1T'-TaTe2 in C2/m was studied in optB88-vdW, where its ΔHf equals -0.3 eV atom⁻¹.
Within DFT-r2SCAN, CaAg2Al2 in I4/mmm is found to have an electronic density of states at the Fermi level N(EF) of 0.47 per eV per atom.
Nb6RhC4 in Cmcm was studied in DFT-r2SCAN, where its Nb–C nearest-neighbor distance equals 2.12 angstrom and its Nb–Rh nearest-neighbor distance equals 2.57 angstrom.
Cs4ReO5 in I4 was studied in r²SCAN+rVV10, where its Re-site μ_spin magnitude (incl. SOC) equals 0.32 μB and its total spin magnetic moment with spin-orbit coupling equals 0.96 μB per formula unit.
Within SevenNet-0 (machine-learned potential), BaSnO2 in Pmmn is found to have a volume per atom of 26 Å³/atom.
Pt2ZnAl in P4/mmm was studied in DFT-r2SCAN, where its shear modulus μ equals 76.7 GPa, its E-modulus equals 204 GPa, its Poisson ratio equals 0.33, its volumetric mass density equals 14 g/cc, its bulk modulus equals 197 GPa and its A^U equals 0.43.
YCu2 on GaSb(001) was studied in DFT-r2SCAN, where its interfacial energy equals -0.68 J m-2.
Pb replacing Bi in BiZn2VO6 in P-1 was studied in r²SCAN with HSE06 band edges, where its (0/-) acceptor level above the valence band equals 1.40 eV and its (0/-) acceptor level below the conduction band equals 2.65 eV.